compound	space group	method	result
RaPbCl4	P4/mmm	r2SCAN shifted to the HSE06 gap + spin-orbit coupling	refractive index at 589 nm (across c) 1.96; refractive index at 589 nm (along c) 1.95
RbKCrS3	C2/c, #15	r2SCAN+rVV10 shifted to the HSE06 gap	refractive index at 589 nm (at 30° from a) 2.26; refractive index at 589 nm (at 46° from c) 2.48; refractive index at 589 nm (along b) 3.11